First-principles data

NaAgF2 [C2/m, No. 12] | DFT (PBEsol) | volume of the conventional unit cell: 120.4 Å³ | number of formula units Z: 2 | volume per atom: 15.06 Å³
antifluorite lithium polonide | r2SCAN meta-GGA | volume of the conventional unit cell (Z = 4): 301.9 Å³ | volume per atom: 25.16 Å³
Y4ThN5 [C2/m, No. 12] | r2SCAN meta-GGA | volume of the conventional unit cell (20 atoms): 304.8 Å³
La4P3 [R-3m] | r²SCAN+rVV10 | volume of the conventional unit cell (hexagonal axes, Z = 3): 644.7 Å³
V6Pd2Au7N3 [P-3m1] | r2SCAN meta-GGA | volume of the conventional unit cell: 246.4 Å³ | number of formula units Z: 1
YScInN3 [P3m1] | r2SCAN meta-GGA | volume of the conventional unit cell: 77.46 Å³ | number of atoms in the cell: 6
Bi2SeTe2 [R-3m, No. 166] | PBE+D3(BJ) | volume of the conventional unit cell (hexagonal axes, 15 atoms): 475.6 Å³ | volume per atom: 31.70 Å³
tetragonal germanium disulfide [I-42d, No. 122] | MS2 | volume of the conventional unit cell (12 atoms): 290.4 Å³
PCl9 [C2, No. 5] | r²SCAN+D4 | volume of the conventional unit cell (Z = 2): 619.8 Å³
C10H4Ba2O9 [C2/c, No. 15] | r²SCAN+rVV10 | volume of the conventional unit cell (100 atoms): 1106 Å³
Zr2Nb2C3 [R-3m, No. 166] | r2SCAN meta-GGA | volume of the conventional unit cell (hexagonal axes): 284.3 Å³ | number of atoms in the cell: 21
FePd5 [Cmmm, No. 65] | r2SCAN meta-GGA | volume of the conventional unit cell (12 atoms): 175.4 Å³ | volume per atom: 14.61 Å³
spinel MgGa2O4 [Fd-3m] | HSE06 hybrid DFT | volume of the conventional unit cell: 581.3 Å³ | number of atoms in the cell: 56
CsRb2PF6 [R3, No. 146] | mBEEF | volume of the conventional unit cell (hexagonal axes, 30 atoms): 638.7 Å³ | volume per atom: 21.29 Å³
HfIr3H [P4mm, No. 99] | r2SCAN meta-GGA | volume of the conventional unit cell (5 atoms): 63.60 Å³
HfSHBr [R3m] | optPBE-vdW | volume of the conventional unit cell (hexagonal axes, Z = 3): 220.5 Å³
VMoB4 [R3m, No. 160] | DFT (PBE) | volume of the conventional unit cell (hexagonal axes, Z = 3): 157.9 Å³
CuZnCdInS4 [I-4, No. 82] | r2SCAN meta-GGA | volume of the conventional unit cell (Z = 2): 347.4 Å³ | volume per atom: 21.71 Å³
PaAs2 [P4/nmm, No. 129] | rev-vdW-DF2 | volume of the conventional unit cell: 130.1 Å³ | number of formula units Z: 2
B2 TiNi [Pm-3m] | DFT (PBEsol) | volume of the conventional unit cell (Z = 1): 26.13 Å³
HfMo5 [P4/mmm, No. 123] | DFT (PBEsol) | volume of the conventional unit cell: 96.41 Å³ | number of formula units Z: 1 | volume per atom: 16.07 Å³
Cs9Ag3Sb2I6 [R-3m, No. 166] | r²SCAN+rVV10 | volume of the conventional unit cell (hexagonal axes): 2594 Å³ | number of atoms in the cell: 60 | volume per atom: 43.23 Å³
SiSn [P-6m2, No. 187] | DFT (PBE) | volume of the conventional unit cell: 111.4 Å³ | number of formula units Z: 2 | volume per atom: 27.86 Å³
Zr2Cr4Ni3C3 [C2/c, No. 15] | r2SCAN meta-GGA | volume of the conventional unit cell (Z = 4): 560.6 Å³